We ran DFT-r2SCAN on Zr₃Re₂ (space group #139) and found that its formation enthalpy is -0.21 eV/atom. We ran DFT-r2SCAN on PbTiSiO₅ (space group #15) and found that its formation enthalpy is -2.71 eV/atom. We ran DFT-PBE on PtAuZn2 (space group I4/mmm) and found that its formation enthalpy is -0.36 eV/atom. We ran DFT-r2SCAN on Dy₇Ir₂Te₂ (space group #44) and found that its formation enthalpy is -1.05 eV/atom. When Th₄C₃P (space group #221) is calculated with DFT-PBEsol, the formation enthalpy is -0.45 eV/atom. We ran r2SCAN+rVV10 on Ag₂SiP₂ (space group #122) and found that its formation enthalpy is -0.11 eV/atom. We ran DFT-PBE on TiNbMoAl5 (space group P4/mmm) (remark: doubtful: it includes the strain energy of another functional's geometry) and found that its formation enthalpy is -0.27 eV/atom. We ran DFT-r2SCAN on K₂VO(P₂O₇) (space group #100) and found that its formation enthalpy is -2.53 eV/atom.